DFT results

HfPtSe4 [P-3m1] was studied in PBE+D3(BJ), where its unit cell volume (6 atoms) equals 134.4 Å³.
Within DFT-PBEsol, Mn2Ni4SiGe [P4/mmm] is found to have a unit cell volume of 90.76 Å³ and a number of atoms in the cell of 8.
Within DFT-HSE06, ZnIn2GeO6 [R3] is found to have a unit cell volume (hexagonal axes) of 332.7 Å³ and a number of atoms in the cell of 30.
Within SevenNet-l3i5 (machine-learned potential), Na2BaSrSb2 [P-4m2] is found to have a unit-cell volume of 237.0 Å³, a number of formula units Z of 1 and a volume per atom of 39.51 Å³.
Si4Ge3C [P-43m] was studied in GFN1-xTB (tight binding), where its volume of the conventional unit cell (8 atoms) equals 155.9 Å³.
AuBi4 [P4/nbm] was studied in DFT-PBE, where its unit cell volume (Z = 2) equals 300.9 Å³.
BaMgAu2Zn [I-4m2] was studied in DFT-r2SCAN, where its unit cell volume equals 239.1 Å³ and its number of formula units Z equals 2.
TiBiSe2 [P-6m2] was studied in DFT-HSE06, where its unit cell volume equals 97.49 Å³ and its number of atoms in the cell equals 4.
Within DFT-r2SCAN, Hf3Cu4Ge2 [P-62m] is found to have a unit-cell volume of 138.0 Å³ and a number of formula units Z of 1.
Within MACE-MPA-0 (machine-learned potential), HfWCTi [R3m] is found to have a unit-cell volume (hexagonal axes) of 181.6 Å³, a number of formula units Z of 3 and a volume per atom of 15.13 Å³.
Within PET-OMat-S+D3(BJ) (machine-learned potential), 3C-SiC [F-43m] is found to have a conventional cell volume (Z = 4) of 82.04 Å³.
Within DFT-r2SCAN, LuRuO4 [P21/c] is found to have a unit cell volume (12 atoms) of 145.3 Å³ and a volume per atom of 12.11 Å³.
CaPb4Se5 [I4/m] was studied in r2SCAN+rVV10, where its conventional cell volume equals 568.6 Å³ and its number of atoms in the cell equals 20.
Within DFT-HSE06, ScPdCuSn [F-43m] is found to have a unit-cell volume of 272.0 Å³ and a number of atoms in the cell of 16.
GaIn3N3As [P3m1] was studied in PET-MAD-S 1.6 (machine-learned potential), where its unit cell volume equals 136.0 Å³, its number of formula units Z equals 1 and its volume per atom equals 17.00 Å³.
Within DFT-r2SCAN, TaNi6Cd [P4/mmm] is found to have a unit-cell volume of 97.65 Å³ and a number of atoms in the cell of 8.
AgCuCdInS4 [I-4] was studied in DFT-r2SCAN, where its volume of the unit cell (16 atoms) equals 362.2 Å³.
Within DFT-r2SCAN, Ti4Ta2CN [P-3m1] is found to have a unit cell volume (8 atoms) of 112.7 Å³ and a volume per atom of 14.09 Å³.
CoPtNi5 [R3m] was studied in DFT-PBEsol, where its cell volume (hexagonal axes) equals 237.6 Å³ and its number of atoms in the cell equals 21.
calcium-ferrite-type CaCo2O4 was studied in PET-OMat-S (machine-learned potential), where its cell volume V (Z = 4) equals 268.8 Å³ and its volume per atom equals 9.599 Å³.
Within r2SCAN+rVV10, NbW2Si6 [C222] is found to have a unit-cell volume of 245.7 Å³, a number of formula units Z of 2 and a volume per atom of 13.65 Å³.
Within SevenNet-0+D3(BJ) (machine-learned potential), C8H2Cl4O4 [C2/m] is found to have a cell volume of 548.5 Å³ and a number of atoms in the cell of 36.
Within rev-vdW-DF2, TiBi [P4/nmm] is found to have a cell volume (Z = 2) of 97.04 Å³ and a volume per atom of 24.26 Å³.
Within r2SCAN+D3, beta-sodium disulphide is found to have a unit cell volume (8 atoms) of 170.2 Å³.
Within DFT-r2SCAN, CuAlSTe [I212121] is found to have a conventional cell volume of 361.7 Å³ and a number of atoms in the cell of 16.
Within DFT-r2SCAN, PdAu3Sn4 [P2/c] is found to have a unit cell volume (16 atoms) of 347.5 Å³ and a volume per atom of 21.72 Å³.
K4NaCd3F12 [Im-3m] was studied in DFT-r2SCAN, where its cell volume (Z = 2) equals 655.2 Å³ and its volume per atom equals 16.38 Å³.
Within DFT-PBEsol, Li2ZrGeN2O2 [Pmm2] is found to have a cell volume (8 atoms) of 79.97 Å³.
Ba3NiRu2Ir3Sb4As2 [C2] was studied in PET-OMat-S (machine-learned potential), where its unit cell volume (Z = 2) equals 723.6 Å³.
PbAl2SnO6 [Amm2] was studied in DFT-PBEsol, where its unit cell volume (Z = 2) equals 225.5 Å³.
Hg2CdTe3 [P-3m1] was studied in PBEsol+D3(BJ), where its volume of the unit cell (6 atoms) equals 155.9 Å³.
zinc-blende GaN [F-43m] was studied in DFT-HSE06, where its volume of the unit cell (Z = 4) equals 90.99 Å³.